Calculated properties

Ba$_{5}$Sn$_{3}$ intermetallic (space group I4/mcm) by HSE06 with spin–orbit coupling => undoped conductivity over relaxation time (a, 300 K) 9.2 ×10¹⁸ per Ω m s, undoped conductivity over relaxation time (a, 600 K) 14 ×10¹⁸ per Ω m s, undoped conductivity over relaxation time (a, 900 K) 19 ×10¹⁸ per Ω m s, undoped conductivity over relaxation time (c, 300 K) 5.1 ×10¹⁸ per Ω m s, undoped conductivity over relaxation time (c, 600 K) 5.7 ×10¹⁸ per Ω m s, undoped conductivity over relaxation time (c, 900 K) 6.7 ×10¹⁸ per Ω m s
CaSn$_{2}$Sb$_{2}$ (calcium tin antimonide) (space group Cmcm) by r²SCAN+rVV10 => reflectance (450 nm) 66 %, reflectance (550 nm) 71 %, reflectance (633 nm) 73 %, reflectance (650 nm) 72 %
NpAcPO$_{2}$ (space group Cmcm) by r2SCAN meta-GGA => sizes of spin moments (with spin-orbit coupling, Np) 2.25 μB, net spin moment (with spin-orbit coupling) 2.85 μB per formula unit
Sc$_{2}$NiCuC (scandium nickel copper carbide) (space group P4/mmm) by r2SCAN meta-GGA => reflectance (450 nm) 42 %, reflectance (550 nm) 50 %, reflectance (633 nm) 46 %, reflectance (650 nm) 45 %
CsRbCdBr4 (space group Ama2) by r²SCAN+rVV10 => volume 38.6 Å³ per atom
monolayer PtSe$_{2}$ contacted by Ir(111) by r²SCAN+rVV10 => unrelaxed work of separation 1.646 J/m², spacing 2.319 Å, work function of the contact 5.632 eV, change of vacuum level on adding the sheet -0.538 eV
Tl5BiSe4 (space group C2/m) by r²SCAN+rVV10 shifted to the HSE06 gap => calculated onset above band gap 0.44 eV, onset of direct absorption at 10 per μm 1.80 eV, direct absorption at 589 nm 25 per μm, efficiency of an ideal solar cell 0.5 μm thick by direct absorption 12.8 %
Sb$_{2}$O$_{6}$S (space group P2$_{1}$2$_{1}$2), n-type conduction by HSE06 with spin–orbit coupling => highest power factor over relaxation time (300 K) 13 ×10¹⁰ W/(m K² s), highest power factor over relaxation time (600 K) 31 ×10¹⁰ W/(m K² s), highest power factor over relaxation time (900 K) 43 ×10¹⁰ W/(m K² s)
Ga3AlP4 (space group I-42m), interstitial P, in the growth that favours it most by r²SCAN with HSE06 band edges => formation energy with Fermi level in mid gap 3.57 eV
InRuO$_{3}$ (indium ruthenium oxide) (space group P31c) by r²SCAN+rVV10 => density 7.58 g/cm³, energy above competing phases 149 meV/atom, cohesive energy 4.94 eV/atom, states at Fermi level 0.06 per eV per atom
hexagonal Ti(10$\bar{1}$0)/rhombohedral AgScO$_{2}$(01$\bar{1}$2) contact by r²SCAN+rVV10 with HSE06 band edges (remark: this method failed a lab check: a barrier's change between two metals on one substrate) => electron barrier 0.707 eV, hole barrier 2.81 eV
BiY$_{4}$As$_{2}$Te (space group P2/m) by r²SCAN+rVV10 => field gradient Vzz (Bi) 1.97 ×10²¹ V/m², field gradient's asymmetry (Bi) 0.65, quadrupole coupling size (Bi) 20.1 MHz, highest NQR line (Bi) 3.23 MHz, field gradient Vzz (Te) 3.77 ×10²¹ V/m², field gradient's asymmetry (Te) 0.75
Au2Sb2Te (space group Cmc21) by r²SCAN+rVV10 => states at Fermi level with spin-orbit coupling 0.51 per eV per atom
Ca3Ag4Ge4 (space group Immm), (100) surface, ending in Ca3Ag4Ge4 over Ca3Ag4Ge4 by r2SCAN meta-GGA => work function 3.82 eV
Ca$_{2}$Ru$_{3}$B$_{5}$ (calcium ruthenium boride) (space group C2) by r2SCAN meta-GGA => bulk modulus 149 GPa
Ba$_{4}$SnSb$_{4}$ (barium tin antimonide) (space group P4$_{2}$/nmc) by r²SCAN+rVV10 => gap slope with pressure -37.0 meV/GPa, calculated gap slope with log volume 1.21 eV, calculated least direct gap slope with log volume 1.21 eV, hydrostatic bulk modulus 32.8 GPa
SrZn(AsO4)(OH) (space group P212121) by r²SCAN shifted to the HSE06 gap => refractive index at long wavelengths 1.75, electronic permittivity 3.06, refractive index at 589 nm 1.77, birefringence at long wavelengths 0.015, birefringence at 589 nm 0.016, Abbe number 55
orthorhombic Cr$_{3}$C$_{2}$(001)/cubic InSb(110) junction by r²SCAN+rVV10 => shortest distance across 2.43 Å, interface dipole 0.61 eV
Sc2Ni3Si5 (space group Cmc21) by r2SCAN meta-GGA => interband ε2 (0.5 eV) 49, interband ε2 (0.75 eV) 39, interband ε2 (1 eV) 29, interband ε2 (1.25 eV) 24, interband ε2 (1.5 eV) 24, interband ε2 (2 eV) 25
I4mm Pb2ZrTiO6(110) [perovskite (100)] on F-43m SiGe(110) by r²SCAN+rVV10 with HSE06 band edges => valence offset (film less substrate) -2.77 eV
Zr$_{2}$FeCo$_{5}$B$_{2}$ (zirconium iron cobalt boride) (space group P4/mbm), elements: metals by r2SCAN meta-GGA => energy of the cheapest swap of two unlike atoms 1.03 eV
Ba$_{7}$Ti$_{2}$Ta$_{4}$O$_{21}$ (barium titanium tantalum oxide) (space group R$\bar{3}$m) by r2SCAN meta-GGA => rms displacement along one axis at 298 K (Ba) 0.079 Å, rms displacement along one axis at 298 K (Ti) 0.064 Å, rms displacement along one axis at 298 K (Ta) 0.060 Å, rms displacement along one axis at 298 K (O) 0.086 Å
tetragonal zircon VBiO$_{4}$ by DFT (PBEsol) => formation energy -2.02 eV per atom
Mn3GaVSe8 (space group R3m) by r2SCAN meta-GGA => volume 22.3 Å³ per atom
Ni2Si on Ga2AsSb(001) by r2SCAN meta-GGA => interface energy 1.30 J/m²
NaHF (space group C2/m) by DSH => calculated smallest direct gap 13.29 eV
cubic spinel In$_{2}$ZnO$_{4}$, point defect $\mathrm{O_{i}}$, at the chemical potential limit most favorable to the defect by r²SCAN with HSE06 band edges => formation energy with Fermi level at valence band top (charge +1) 1.72 eV, formation energy with Fermi level at valence band top (charge 0) 3.12 eV, formation energy with Fermi level at valence band top (charge -1) 6.66 eV, formation energy with Fermi level at valence band top (charge -2) 9.98 eV
Zn$_{4}$InSe$_{5}$ (zinc indium selenide) (space group R3m) by r²SCAN+rVV10 => nearest neighbours (Zn–Se) 2.45 Å, nearest neighbours (In–Se) 2.72 Å
Nb$_{3}$Cr intermetallic (space group Immm) by DFT (PBEsol) => lowest optical phonon at the zone centre (negative if imaginary) 168.0 cm⁻¹
C2H7AgN6O (space group P21/c, no. 14) by r²SCAN+rVV10 => elastic constant (C11) 99.7 GPa, elastic constant (C12) 14.2 GPa, elastic constant (C13) 37.7 GPa, elastic constant (C22) 43.4 GPa, elastic constant (C23) 11.3 GPa, elastic constant (C33) 32.8 GPa
Cd$_{2}$TeSe (space group P$\bar{4}$m2) by r²SCAN+rVV10, without spin-orbit coupling, averaged at 300 K, over all directions => mean hole mass 0.60 mₑ
Pd$_{3}$Ga intermetallic (space group Cmcm) by r2SCAN meta-GGA => nearest neighbours (Pd–Ga) 2.53 Å